Computed values

With r2SCAN+rVV10, we obtain for USbS4 (space group P2/m) an effective mass of electrons in the layer plane of 6.4 m₀, an electron density-of-states effective mass of 11 m₀, a N_C (300 K) of 8.6e+20 per cm³, an energy of the next same-spin conduction band above the lowest conduction band of 0.05 eV, a hole effective mass m_h* of 1.1 m₀ and a hole effective mass parallel to the layers of 0.82 m₀.
Calculations on Sc2RhGa5 (space group I4/mmm) with r2SCAN yield a spectral reflectance R(λ) at 450 nm of 55 %, a spectral reflectance R(λ) at 550 nm of 58 %, a spectral reflectance R(λ) at 633 nm of 61 % and a spectral reflectance R(λ) at 650 nm of 61 %.
With r2SCAN + SOC, we obtain for electron carriers in weberite-type Ag₂MgGaF₇ a S (600 K, doping 1e+18 cm⁻³) of -504 μV/K, a S (600 K, doping 1e+19 cm⁻³) of -308 μV/K and a S (600 K, doping 1e+20 cm⁻³) of -132 μV/K.
With r2SCAN+rVV10, we obtain for Ba2ZnS3 (space group Pnma) (remark: without LO-TO splitting) a highest-frequency Γ mode without LO–TO splitting of 319 cm^-1.